Calculated properties

Calculations on Tl₆SI₄ (P4/mnc) with revPBE (remark: it relaxed far from the starting structure) yield a unit cell volume of 1064 Å³, a number of formula units Z of 2 and a volume per atom of 48.38 Å³.

Calculations on CdTe with r²SCAN yield a unit cell volume (8 atoms) of 282.4 Å³.

With GGA-PBEsol, we obtain for SrCaO₂ (I4₁/amd) a unit cell volume of 243.5 Å³ and a number of formula units Z of 4.

With r2SCAN+rVV10, we obtain for CdI2-type VCl₂ a unit cell volume (Z = 1) of 63.27 Å³ and a volume per atom of 21.09 Å³.

Calculations on DyRuGeSi (P21/m) with r²SCAN yield a unit cell volume (Z = 2) of 145.4 Å³.

With r²SCAN, we obtain for SrScO2 (P21/m) a unit cell volume (80 atoms) of 1340 Å³.

Calculations on LiAlO2 (P41212) with r2SCAN0 yield a unit cell volume of 163.4 Å³ and a number of atoms in the cell of 16.

With r²SCAN, we obtain for CoNi5Pt6 (Cmmm) a unit cell volume (24 atoms) of 316.3 Å³.